DFT results

r²SCAN predicts that SrO2 [No. 139] has a ΔE_hull of 9 meV atom⁻¹, a cohesive energy Ec of 4.58 eV per atom and a mass density of 4.76 g cm⁻³. In the lab, it shows a density of 4.78 g/cm³ (tetragonal, 298 K).
r²SCAN+U gives 1T-Li2MnO2 a ΔE_hull of 6 meV atom⁻¹ and a mass density of 3.65 g cm⁻³.
r²SCAN + spin-orbit coupling gives holes in the valence band of LiDyS2 [No. 166] a S (900 K, doping 1e+18 cm⁻³) of 712 μV K⁻¹, a S (900 K, doping 1e+19 cm⁻³) of 514 μV K⁻¹, a S (900 K, doping 1e+20 cm⁻³) of 319 μV K⁻¹ and a S (900 K, doping 1e+21 cm⁻³) of 153 μV K⁻¹.
r²SCAN+rVV10 gives K3Bi3HfSe8 [No. 166] a vibrational Helmholtz free energy at 50 K of 20 meV atom⁻¹, a vibrational Helmholtz free energy at 100 K of 13 meV atom⁻¹, a vibrational Helmholtz free energy at 200 K of -14 meV atom⁻¹, a vibrational Helmholtz free energy at 298 K of -54 meV atom⁻¹, a vibrational Helmholtz free energy at 600 K of -218 meV atom⁻¹ and a vibrational Helmholtz free energy at 1000 K of -496 meV atom⁻¹.
r²SCAN+rVV10 with HSE06 band edges gives monolayer CdPSe3 stacked on monolayer WSeTe a conduction band offset of CdPSe3 with respect to WSeTe of -0.695 eV.
r²SCAN predicts that HfAu4Zn3 [No. 123] has an elastic modulus c11 of 186 GPa, an elastic modulus c12 of 87.4 GPa, an elastic modulus c13 of 132 GPa, an elastic modulus c33 of 151 GPa, an elastic modulus c44 of 48.4 GPa and an elastic modulus c66 of 11.4 GPa.
HISS gives the (0001) surface of Pt2Te [No. 194] (13.0 Å thick layer) a workfunction of 5.05 eV.
r²SCAN+D3(BJ)-ATM predicts that the (100) surface of Ag8In [I4/mmm] (4.3 Å film) has a theoretical VBM–CBM gap of 0.00 eV.
r²SCAN predicts that dilute-limit Ru incorporation in L10 FePt (remark: it replaces Fe) has a solution energy E_sol at solute saturation of 0.42 eV, a solute misfit volume of 2.5 Å³ per solute atom and a solute magnetic moment of 1.3 μ_B.
HSE06 + spin-orbit coupling predicts that conduction electrons in triclinic Ca2P2O7·2H2O has a peak thermoelectric power factor per relaxation time at 600 K of 8.5 ×10¹⁰ W/(m K² s) and a peak thermoelectric power factor per relaxation time at 900 K of 15 ×10¹⁰ W/(m K² s).
r²SCAN+U shifted to the HSE06 gap gives double perovskite La2FeCrO6 [No. 14] a n(589 nm, E ⊥ ab) of 2.30, a n (E ∥ b, λ = 589 nm) of 2.30 and an a-axis refractive index at 589 nm of 2.32.
r²SCAN gives La2MgHfO6 [No. 148] an electron mass m* in the basal (ab) plane of 4.8 m_0 and a conduction-band effective mass along c of 2.9 m_0.
r²SCAN+rVV10 shifted to the HSE06 gap predicts that AlBr3 [C2/m] has a photon energy at which the direct absorption coefficient reaches 1 μm⁻¹ of 5.25 eV, a theoretical absorption onset energy minus bandgap of 0.48 eV, a photon energy at which the direct absorption coefficient reaches 10 μm⁻¹ of 5.55 eV, an optical absorption coefficient for vertical transitions at a wavelength of 589 nm of 0.00 per μm and an ideal solar cell efficiency for a 0.5 μm thick absorber with direct absorption only of 0.0 %.
HSE06 predicts that MgZnCdHgSe4 [No. 82] has a theoretical VBM–CBM gap of 1.65 eV.
PBEsol+DMFT at 600 K with a fixed double counting predicts that CoNiPd2 [No. 123] has a relative DMFT spectral weight of the magnetic ions at the poorer gap edge (taken as 0 for no gap or a gap set by a wide band) of 0.00 % and a DMFT average long-lived local moment per Co atom of 1.81 μ_B.
rVV10+SOC predicts that Heusler MnPd2In (at 5 GPa) has a theoretical VBM–CBM gap of 0.00 eV.
r²SCAN gives Ca3Mg4Sn4 [No. 71] a Bader partial charge averaged over Ca sites of 1.37 e, a Bader partial charge averaged over Mg sites of 1.46 e and a Bader partial charge averaged over Sn sites of -2.49 e.
r²SCAN gives Cu2HgSiSe2S2 [C2] an elastic modulus c46 of -1.6 GPa.
r²SCAN gives Ca2C3 [No. 43] (remark: elastically unstable) an elastic modulus c11 of 210 GPa, an elastic modulus c12 of 35.2 GPa, an elastic modulus c13 of 38.3 GPa, an elastic modulus c22 of 133 GPa, an elastic modulus c23 of 15.3 GPa and an elastic modulus c33 of 76.5 GPa.
r²SCAN+rVV10 with HSE06 band edges predicts that AgInTe2(110) covered by ZnF2(100) has a valence band offset of ZnF2 with respect to AgInTe2 of -4.35 eV and a conduction band offset of ZnF2 with respect to AgInTe2 of 1.00 eV.
HSE06+D3(BJ) predicts that LuHCl [No. 166] has an average DOS within approximately ±0.2 eV of the Fermi level of 0.108 states/eV per atom.
HSE06 predicts that the (011) surface of YPSe3S [No. 2] (Se termination above S, from the bulk band edges) has a surface electron affinity (EA) of 4.20 eV.
r²SCAN shifted to the HSE06 gap gives FrGa(SO4)2 [P-3] a photon energy at which the direct absorption coefficient reaches 1 μm⁻¹ of 7.62 eV, a theoretical absorption onset energy minus bandgap of 0.77 eV, a photon energy at which the direct absorption coefficient reaches 10 μm⁻¹ of 8.01 eV, an optical absorption coefficient for vertical transitions at a wavelength of 589 nm of 0.00 per μm and an ideal solar cell efficiency for a 0.5 μm thick absorber with direct absorption only of 0.0 %.
HSE06 gives the F-B pair (F_i–B_Si) in diamond cubic Si [No. 227] an E_bind ((B_Si-F_i)[0] from B_Si[-1] + F_i[+1], energy cost of separating the pair) of 0.64 eV.
r²SCAN predicts that Y2Cu4AgGa3 [P-4m2] has an yttrium 4d occupation number per atom of 2.0, a centroid of the occupied Y 4d PDOS (EF = 0) of -2.31 eV, a copper 3d occupation number per atom of 9.7, a centroid of the occupied Cu 3d PDOS (EF = 0) of -3.27 eV, a silver 4d occupation number per atom of 9.8 and a centroid of the occupied Ag 4d PDOS (EF = 0) of -5.29 eV.
r²SCAN predicts that BaAg2Zn4 [No. 139] has a ratio of absorption cross-section to particle volume for a small sphere suspended in water at wavelengths of 400 to 700 nm of 13 μm²/μm³ and a ratio of absorption cross-section to particle volume for a small sphere suspended in water at wavelengths of 700 to 1350 nm of 5.0 μm²/μm³.
r²SCAN predicts that BaSn(AsO4)2 [No. 12] has a static dielectric constant ε0 of 12.4.
r²SCAN+D3(BJ)+SOC gives Mg2In4AlZnSn4 [No. 23] (-1% (010) biaxial strain) an average DOS within approximately ±0.4 eV of the Fermi level of 0.339 states/eV per atom.
PBEsol predicts that a (110)-oriented film of YAu2In (around 7 angstroms thick, outermost gold swapped out for copper) has an average nearest-neighbor distance of 2.847 Å, a geometric thickness (center to center of the outermost atoms) of 4.771 Å and a shortest interatomic distance between a substituted site and the remainder of the film of 2.770 Å.
r²SCAN gives the (211) surface of Ti4CuGa7Al4 [No. 71] a γ_surf of 1.32 J m-2.
r²SCAN gives La6RhIr2Au [No. 146] a real part of the dielectric function at 633 nm of 0.40 and an imaginary part of the dielectric constant at a wavelength of 633 nm of 13.
PBEsol gives CsRb2ReO4 [No. 82] a C13 of 22.62 GPa, a C33 of 25.09 GPa, a C44 of 12.25 GPa, a Poisson's ratio (Hill) of 0.320, a polycrystalline P-wave velocity of 2.908 km/s and a polycrystalline transverse sound velocity of 1.496 km/s.